Calculated properties

DFT-PBEsol run on Al3Ni2Sc (No. 164) finished: volume of the conventional unit cell (Z = 1) = 85.57 Å³
DFT-HSE06 run on Mg3GeS4 (No. 160) finished: volume of the conventional unit cell (hexagonal axes) = 437.5 Å³, number of formula units Z = 3, volume per atom = 18.23 Å³
DFT-r2SCAN run on Ag5In4Sn (Cm) finished: volume of the conventional unit cell (20 atoms) = 431.4 Å³
DFT-r2SCAN run on Y2CoZn (P21/m) finished: volume of the conventional unit cell (Z = 2) = 175.7 Å³, volume per atom = 21.96 Å³
DFT-r2SCAN run on TlFe13Pr6 (No. 140) finished: volume of the conventional unit cell = 1587 Å³, number of formula units Z = 4
DFT-r2SCAN run on Ni9LaGe4 (No. 140) finished: volume of the conventional unit cell (Z = 4) = 733.0 Å³, volume per atom = 13.09 Å³
DFT-PBE run on hexagonal CdCsBr3 finished: volume of the conventional unit cell = 376.5 Å³, number of formula units Z = 2
DFT-r2SCAN run on Ni4ZrDy3B16 (No. 119) finished: volume of the conventional unit cell = 469.9 Å³, number of formula units Z = 2
SCAN run on MoTi2N3 (No. 164) finished: volume of the conventional unit cell = 57.90 Å³, number of atoms in the cell = 6
rSCAN run on rock-salt GeSe finished: volume of the conventional unit cell (Z = 4) = 176.8 Å³
r²SCAN+rVV10 run on Ga5Zn3Ba2 (No. 115) finished: volume of the conventional unit cell = 216.0 Å³, number of formula units Z = 1, volume per atom = 21.60 Å³
BEEF-vdW run on RbNaZnS2 (C2/c) finished: volume of the conventional unit cell = 530.0 Å³, number of atoms in the cell = 20, volume per atom = 26.50 Å³